Computed values

Task: estimate the r2SCAN+rVV10 result for CsSrSbCl₆ (space group P312, No. 149).
Answer: band centre from the valence band top (filled shells, Cl 3p) -2.03 eV

Task: estimate the r2SCAN+rVV10 result for RbPbCuCl₄ (space group P2₁/m, No. 11).
Answer: band centre from the valence band top (filled shells, Cu 3d) -0.76 eV, electrons per atom (filled shells, Cl 3p) 5.6 and band centre from the valence band top (filled shells, Cl 3p) -3.32 eV

Q: What does r2SCAN+rVV10 give for Cs₂SrYbAs₂ (space group P4̄m2, No. 115)?
A: The band centre from the valence band top (filled shells, As 4s) is -10.26 eV, the electrons per atom (filled shells, As 4p) is 4.5 and the band centre from the valence band top (filled shells, As 4p) is -2.21 eV.

Task: estimate the r2SCAN+rVV10 result for CsNpTe2 (space group P63/mmc).
Answer: band centre from the valence band top (filled shells, Te 5s) -10.84 eV, electrons per atom (filled shells, Te 5p) 4.7 and band centre from the valence band top (filled shells, Te 5p) -2.33 eV

Q: What does r2SCAN+rVV10 give for BaPaZnP₃ (space group P2₁/m, No. 11)?
A: The band centre from the valence band top (filled shells, Zn 3d) is -6.70 eV, the electrons per atom (filled shells, P 3p) is 4.1 and the band centre from the valence band top (filled shells, P 3p) is -1.57 eV.

Q: What does r2SCAN+rVV10 give for Rb₂SnSb₂Se₆ (space group P3̄, No. 147)?
A: The band centre from the valence band top (filled shells, Sb 5s) is -8.39 eV, the electrons per atom (filled shells, Sb 5p) is 2.7, the electrons per atom (filled shells, Se 4p) is 4.6 and the band centre from the valence band top (filled shells, Se 4p) is -1.94 eV.

Task: estimate the r2SCAN+rVV10 result for BaGa₂Br₆ (space group R3, No. 146).
Answer: band centre from the valence band top (filled shells, Br 4p) -1.96 eV

Task: estimate the r2SCAN+rVV10 result for Tl2ZnSnS4 (space group I-42m).
Answer: band centre from the valence band top (filled shells, Sn 5s) -8.55 eV, electrons per atom (filled shells, Sn 5p) 2.0, electrons per atom (filled shells, S 3p) 4.7 and band centre from the valence band top (filled shells, S 3p) -2.48 eV

Task: estimate the r2SCAN+rVV10 result for Rb₂SrGeBr₆ (space group P2₁/c, No. 14).
Answer: band centre from the valence band top (filled shells, Br 4p) -1.68 eV

Q: What does r2SCAN+rVV10 give for KPrTe₂ (space group R3̄m, No. 166)?
A: The band centre from the valence band top (filled shells, Te 5p) is -1.48 eV.

Q: What does r2SCAN+rVV10 give for Rb₃Y₃TiSe₈ (space group R3̄m, No. 166)?
A: The band centre from the valence band top (filled shells, Se 4p) is -1.82 eV.

Task: estimate the r2SCAN+rVV10 result for GaSn4Sb5 (space group R3m).
Answer: band centre from the valence band top (filled shells, Sn 5p) -3.02 eV, electrons per atom (filled shells, Sb 5s) 1.6, band centre from the valence band top (filled shells, Sb 5s) -9.44 eV, electrons per atom (filled shells, Sb 5p) 3.3 and band centre from the valence band top (filled shells, Sb 5p) -2.87 eV

Q: What does r2SCAN+U+rVV10 give for Pb3MnBr8 (space group C222)?
A: The band centre from the valence band top (filled shells, Br 4p) is -2.10 eV.

Q: What does r2SCAN+rVV10 give for RbCmCl₄ (space group P1̄, No. 2)?
A: The band centre from the valence band top (filled shells, Cl 3p) is -1.32 eV.

Q: What does r2SCAN+rVV10 give for orthorhombic CsPbCl3 (space group Pnma)?
A: The band centre from the valence band top (filled shells, Cl 3p) is -2.58 eV.

Task: estimate the r2SCAN result for Ac₂BiH₃ (space group C2/m, No. 12).
Answer: band centre from the valence band top (filled shells, Bi 6p) -1.28 eV, electrons per atom (filled shells, H 1s) 1.1 and band centre from the valence band top (filled shells, H 1s) -3.68 eV

Q: What does r2SCAN+rVV10 give for CsAcHgTe₃ (space group Cmcm, No. 63)?
A: The band centre from the valence band top (filled shells, Ac 5f) is -2.22 eV, the electrons per atom (filled shells, Te 5s) is 1.8, the band centre from the valence band top (filled shells, Te 5s) is -10.15 eV, the electrons per atom (filled shells, Te 5p) is 4.7 and the band centre from the valence band top (filled shells, Te 5p) is -1.37 eV.

Task: estimate the r2SCAN+rVV10 result for Rb₂TlIrCl₆ (space group Pmmn, No. 59).
Answer: band centre from the valence band top (filled shells, Ir 5d) -2.02 eV, electrons per atom (filled shells, Cl 3p) 5.5 and band centre from the valence band top (filled shells, Cl 3p) -2.98 eV

Q: What does r2SCAN+U give for K2CuUCl8 (space group P2/m)?
A: The band centre from the valence band top (filled shells, U 5f) is -2.55 eV, the electrons per atom (filled shells, Cl 3p) is 5.4 and the band centre from the valence band top (filled shells, Cl 3p) is -3.16 eV.

Q: What does r2SCAN give for Cu₂Cr₃TaS₈ (space group Pmna, No. 53)?
A: The band centre from the valence band top (filled shells, S 3p) is -3.84 eV.

Q: What does r2SCAN+rVV10 give for Ra₃MnThS₆ (space group R3̄c, No. 167)?
A: The band centre from the valence band top (filled shells, S 3p) is -2.24 eV.

Task: estimate the r2SCAN+rVV10 result for HgGa2Br8 (space group C2/m).
Answer: band centre from the valence band top (filled shells, Br 4p) -1.47 eV

Task: estimate the r2SCAN+rVV10 result for AgCuAl₂Te₄ (space group I4̄, No. 82).
Answer: band centre from the valence band top (filled shells, Te 5s) -11.59 eV, electrons per atom (filled shells, Te 5p) 4.5 and band centre from the valence band top (filled shells, Te 5p) -3.04 eV

Q: What does r2SCAN give for LaCuSnS₃ (space group P2₁/m, No. 11)?
A: The band centre from the valence band top (filled shells, Sn 5s) is -5.59 eV, the electrons per atom (filled shells, Sn 5p) is 1.6, the electrons per atom (filled shells, S 3p) is 4.7 and the band centre from the valence band top (filled shells, S 3p) is -3.24 eV.